DFT results

| Formula | Symmetry | System | Method | Remark | Result |
|---|---|---|---|---|---|
| ordered Mg0.2Hg0.4Cd0.4Te | No. 119 | - | r2SCAN+rVV10 | - | net magnetization 0.00 Bohr magnetons per atom |
| cadmium orthovanadate | No. 12 | - | r2SCAN+U | - | volume 13.2 Å^3/atom |
| Al2Si34C35O | No. 25 | - | r2SCAN | - | volumetric mass density 3.21 g/cc; energy relative to competing phases 27 meV/atom; cohesive energy of the solid 6.38 eV per atom |
| AuAg8 | No. 139 | (110) surface, 6.1-Å-thick slab | HSE06 | doubtful: the k-mesh, or the interpolation on it, may be too coarse | near-Fermi-level density of states (DOS, window half-width ≈ 0.2 eV) 0.292 states/eV per atom |
| TiAu4 | No. 87 | - | vdW-DF3-opt1 | - | near-Fermi-level density of states (DOS, window half-width ≈ 0.2 eV) 0.717 states/eV per atom |
| La3GdCu2O8 | No. 99 | - | r2SCAN+U | - | occupation n_5d per La atom 1.2; band center ε_5d − E_VBM of occupied La states -2.15 eV; occupation n_4f per La atom 0.2; band center ε_4f − E_VBM of occupied La states -1.13 eV; occupation n_5d per Gd atom 1.2; band center ε_5d − E_VBM of occupied Gd states -2.20 eV |
| SrBi2O6 | No. 162 | (10-10) plane strained biaxially by +3% | PET-MAD-S 1.6 (machine-learned potential) | - | total energy per atom referenced to zero strain 11.61 meV/atom; mean in-plane normal stress in the tension-positive convention 3.481 GPa |
| La2Cu3Ge | No. 69 | - | r2SCAN | - | distance between the nearest copper and germanium atoms 2.46 angstrom; distance between the nearest lanthanum and copper atoms 3.14 angstrom |
| Mn3OF5 | No. 8 | - | r2SCAN+U | - | E_hull 45 meV/atom; volumetric mass density 4.10 g/cc |
| B20 RuGe | - | - | TM | - | volume 14.1 Å^3/atom |
| Sc10Ga3As3 | No. 189 | Ti substituting for Sc (Ti_Sc) (next to 3 As, 3 Ga and 2 Sc), with 10% titanium | LAK | doubtful: the average over energy may be far from the value at the Fermi level itself, and can even change the other way | near-Fermi-level density of states (DOS, window half-width ≈ 0.4 eV) 0.653 states/eV per atom |
| GaSb0.8125As0.1875/Al0.3125In0.6875As interface grown on GaSb(001) | - | - | HSE06 + spin-orbit coupling | - | band offset CBM(second layer) − CBM(first layer) -0.243 eV; band offset VBM(first layer) − VBM(second layer) 0.576 eV; theoretical band gap E_g of the first layer 0.371 eV; theoretical band gap E_g of the second layer 0.704 eV |
| RhAg8 | I4/mmm | - | vdW-DF2 | doubtful: it includes the strain energy of another functional's geometry | E_f 0.17 eV per atom |
| TiTeH2 | No. 8 | - | r2SCAN | - | volumetric mass density 6.058 g/cc; mean NN distance 2.143 angstrom; mean Ti–neighbor distance (6 nearest neighbors) 2.030 angstrom |
| Ga5As3Se3 | Pmm2 | - | HSE06 | - | HSE06 conduction-band complexity factor 0.9; HSE06 electron effective mass along the lightest direction 0.11 mₑ; largest principal electron effective mass (HSE06) 0.14 mₑ; minimum vertical separation between the two lowest conduction bands near the CBM (HSE06) 0.64 eV; assured electron complexity factor (HSE06) 0.9; assured electron density-of-states effective mass (HSE06) 0.12 mₑ |
| Hf4WCr | P4/mmm | - | PBEsol+DMFT | - | largest long-lived d-shell local moment in the paramagnetic state 2.693 μB; instantaneous d-shell moment (maximum over sites) 3.148 μB |
| ordered Cd0.25Hg0.25Zn0.5Te | No. 160 | - | SevenNet-0 (machine-learned potential) | - | E_f -0.40 eV per atom |
| Cs2NaLuF6 | No. 225 | - | AM05 | doubtful: it includes the strain energy of another functional's geometry | E_f -3.26 eV per atom |
| Ti2FeAl | No. 123 | - | r2SCAN | - | average imaginary part of the interband relative permittivity (800–2500 nm) 32 |
| NaFe2(HPO4)(PO4) | No. 2 | - | r2SCAN+U | - | K/G 2.71; longitudinal sound velocity v_L 4.41 km/s; transverse sound velocity 2.19 km/s; average sound speed v_avg 2.46 km/s; characteristic Debye temperature Θ 311 K; minimal lattice thermal conductivity (k_min) 0.88 W m⁻¹ K⁻¹ |
| Ni2PtGe | No. 63 | - | r2SCAN | - | ρλ along the worst axis 11.9 ×10⁻¹⁶ Ω m² |
| Mo3Al2C | No. 213 | - | r2SCAN | - | volume 13.4 Å^3/atom |
| manganese gallate | No. 82 | at a temperature of 600 K | r2SCAN+U | - | third-order anharmonic force in classically sampled thermal configurations as a percent of the harmonic force 25; Γ_4ph as a percentage of Γ_total for heat-carrying phonons 16; tunnelling contribution as a percentage of thermal conductivity 3 |
| Ba3Ta2VO9 | P-3m1 | - | r2SCAN+U shifted to the HSE06 gap | - | theoretical excess of the optical onset over the energy gap 0.43 eV; threshold energy for direct absorption of 10 per micrometer 2.48 eV; direct absorption coefficient at 589 nm 0.00 per μm; ideal PCE at 0.5 μm absorber thickness (direct transitions only) 12.5 % |